Simulation summary

We ran r2SCAN+rVV10 on orthorhombic cesium cerium copper sulfide (CsCeCuS3) in Cmcm (T = 300 K) and found that its heat-carrier mean free path (median) is 16 nm, its thermal-conductivity-weighted median phonon group velocity is 1.7 km s⁻¹ and its median heat-carrier lifetime is 11 ps. We ran r2SCAN+U on monoclinic francium titanium oxide (Fr2Ti2O5) in C2/m (T = 300 K) and found that its heat-carrier mean free path (median) is 7.7 nm, its thermal-conductivity-weighted median phonon group velocity is 1.9 km s⁻¹ and its median heat-carrier lifetime is 7.2 ps. We ran r²SCAN on 15R-SiC in R3m (T = 600 K) and found that its heat-carrier mean free path (median) is 130 nm, its thermal-conductivity-weighted median phonon group velocity is 7.0 km s⁻¹ and its median heat-carrier lifetime is 17 ps. We ran r2SCAN+U on orthorhombic F1 O3 V2 in Cmcm (T = 300 K) and found that its heat-carrier mean free path (median) is 41 nm, its thermal-conductivity-weighted median phonon group velocity is 3.9 km s⁻¹ and its median heat-carrier lifetime is 9.6 ps. We ran r²SCAN on triclinic Mg2B2O5 (T = 600 K) and found that its heat-carrier mean free path (median) is 14 nm, its thermal-conductivity-weighted median phonon group velocity is 4.5 km s⁻¹ and its median heat-carrier lifetime is 2.6 ps. We ran r²SCAN on orthorhombic praseodymium tin sulfide (Pr2SnS5) in Pbam (T = 600 K) and found that its heat-carrier mean free path (median) is 3.9 nm, its thermal-conductivity-weighted median phonon group velocity is 2.1 km s⁻¹ and its median heat-carrier lifetime is 1.8 ps. We ran r²SCAN on quartz-type GaAsO4 (T = 300 K) and found that its heat-carrier mean free path (median) is 30 nm, its thermal-conductivity-weighted median phonon group velocity is 2.3 km s⁻¹ and its median heat-carrier lifetime is 12 ps. We ran r²SCAN on monoclinic Ag1 As1 O4 in C2/c (T = 600 K) and found that its heat-carrier mean free path (median) is 17 nm, its thermal-conductivity-weighted median phonon group velocity is 2.5 km s⁻¹ and its median heat-carrier lifetime is 6.4 ps.